With r2SCAN+rVV10, we obtain for tetragonal Rb₂PdI₂Cl₄ [I4/mmm, #139] a main component Vzz of the EFG tensor at Rb of 1.45 ×10²¹ V/m², a Rb quadrupolar asymmetry parameter ηQ of 0.00, a magnitude of the Rb quadrupole coupling constant of 4.69 MHz, a max. NQR freq. (Rb) of 2.34 MHz, a main component Vzz of the EFG tensor at I of 120 ×10²¹ V/m² and an I quadrupolar asymmetry parameter ηQ of 0.00.
With r²SCAN, we obtain for Y4GeSeS2 [P2/m] a density of electronic states at εF of 0.31 per eV per atom.
With HISS, we obtain for a V(B)⁰ center in monoclinic Ba₃Rh₇B₂ (barium rhodium boride) [C2/m, #12] (36 atoms per supercell) a D(E) averaged from about 0.4 eV below to about 0.4 eV above EF of 0.438 states/eV per atom.
With PBEsol, we obtain for cubic V-Nb compound VNb [Fd3̄m, #227] a D(E) averaged from about 0.2 eV below to about 0.2 eV above EF of 1.574 states/eV per atom and a ⟨vF⟩ of 4.057 10⁵ m/s.